Calculations on the calcium hafnium oxide CaHfO3 (Cmcm) with r2SCAN+D3(BJ) yield a unit-cell volume of 246.1 Å³, a number of atoms in the cell of 20 and a volume per atom of 12.31 Å³.